r2SCAN meta-GGA run on Mo3MnAl2C2 (space group P3m1) finished: unit cell volume = 102.3 Å³, number of formula units Z = 1
r2SCAN meta-GGA run on Cd4Se3S (space group P-43m, No. 215) finished: volume of the conventional unit cell = 224.0 Å³, number of atoms in the cell = 8, volume per atom = 28.00 Å³
PET-MAD-S 1.6 (machine-learned potential) run on Pt3AuZn2 (space group P4/mmm, No. 123) finished: volume of the unit cell (Z = 1) = 89.76 Å³
GGA-PBE run on InScN2 (space group P4/mmm) finished: unit cell volume = 49.01 Å³, number of atoms in the cell = 4, volume per atom = 12.25 Å³
GGA-PBEsol run on Cs2ReF6 (space group P-3m1) finished: conventional cell volume = 167.6 Å³, number of formula units Z = 1
HSE06 hybrid DFT run on Cd3Se2Te (space group Cc, No. 9) finished: unit-cell volume (Z = 4) = 743.8 Å³
r2SCAN meta-GGA run on ScMgHf14C8N8 (space group Pm, No. 6) finished: unit-cell volume (Z = 1) = 383.7 Å³
r2SCAN meta-GGA run on BAlPSb (space group P-4m2, No. 115) finished: unit-cell volume (8 atoms) = 155.0 Å³, volume per atom = 19.37 Å³
GGA-PBE run on Sb2Al3P2As3 (space group R3m, No. 160) finished: cell volume (hexagonal axes, Z = 3) = 800.9 Å³
GGA-PBEsol run on TiV2C2 (space group Immm, No. 71) finished: cell volume V = 108.3 Å³, number of formula units Z = 2
r2SCAN+rVV10 run on SrLaPd (space group Cmcm, No. 63) finished: unit cell volume = 413.8 Å³, number of formula units Z = 4
GGA-PBEsol run on Zr3TiGe2 (space group Fmm2, No. 42) finished: volume of the conventional unit cell = 446.1 Å³, number of atoms in the cell = 24
r2SCAN meta-GGA run on Tc3P (space group I-42m) finished: volume of the conventional unit cell = 433.6 Å³, number of formula units Z = 8, volume per atom = 13.55 Å³
r2SCAN meta-GGA run on Sr4SnS5 (space group R-3m, No. 166) finished: volume of the unit cell (hexagonal axes) = 814.4 Å³, number of formula units Z = 3
SevenNet-l3i5 (machine-learned potential) run on HfNb3Co8Ru4 (space group Pm-3m) finished: volume of the unit cell (16 atoms) = 214.7 Å³
SevenNet-l3i5 (machine-learned potential) run on Ni5Cu (space group P4/mmm, No. 123) finished: volume of the unit cell (Z = 1) = 65.44 Å³, volume per atom = 10.91 Å³